We ran PBEsol on CdZnSeTe [R3m] and found that its cell volume (hexagonal axes, 12 atoms) is 336.7 Å³ and its volume per atom is 28.06 Å³. We ran r2SCAN on Li2CuSb [No. 216] and found that its volume of the unit cell (16 atoms) is 250.1 Å³. When BaSrZnLaTe4 [No. 10] is calculated with r2SCAN, the cell volume V (Z = 1) is 285.1 Å³. We ran r2SCAN+U on KV3O7 [No. 59] and found that its cell volume (Z = 2) is 320.8 Å³. We ran HSEsol on BaCu2O3 [No. 65] and found that its cell volume is 173.4 Å³ and its number of formula units Z is 2. We ran r2SCAN+rVV10 on Y2NiAs2 [No. 194] and found that its cell volume V (10 atoms) is 204.3 Å³. When NaY4Th3As6Te2 [No. 166] is calculated with r2SCAN, the volume of the conventional unit cell (hexagonal axes) is 1303 Å³ and the number of formula units Z is 3. When Sc2ZrAs [I-4] is calculated with r2SCAN, the conventional cell volume (Z = 8) is 670.4 Å³. We ran r2SCAN on Hf4V2O [No. 227] and found that its unit cell volume is 1893 Å³, its number of atoms in the cell is 112 and its volume per atom is 16.90 Å³. When Na2TaVS4 [No. 189] is calculated with HSE06, the unit-cell volume is 404.3 Å³ and the number of formula units Z is 3. When Rb2K2ZnSb2 [No. 166] is calculated with r2SCAN+rVV10, the unit cell volume (hexagonal axes) is 919.2 Å³ and the number of atoms in the cell is 21. When aluminium phosphide [No. 164] is calculated with r2SCAN+rVV10, the unit cell volume is 84.56 Å³ and the number of atoms in the cell is 4. We ran r2SCAN on NaSe [P-1] and found that its volume of the unit cell is 111.4 Å³ and its number of atoms in the cell is 4. When MgCu2-type LuAl2 is calculated with r2SCAN, the unit cell volume (24 atoms) is 457.0 Å³ and the volume per atom is 19.04 Å³. We ran r2SCAN+U on CuZnW2O8 [No. 2] and found that its unit-cell volume is 264.0 Å³, its number of formula units Z is 2 and its volume per atom is 11.00 Å³. We ran r2SCAN+D4 on TiGe16Si15S48 [No. 1] and found that its cell volume is 1878 Å³ and its number of formula units Z is 1.